{"compound": "Sn3Ge5", "space_group": "#8", "method": "DFT (r2SCAN)", "conventional cell volume [Å³]": 438.3, "number of formula units Z": 2}
{"compound": "zinc-blende SiGe", "method": "DFT (PBEsol)", "unit cell volume [Å³]": 169.8, "number of formula units Z": 4}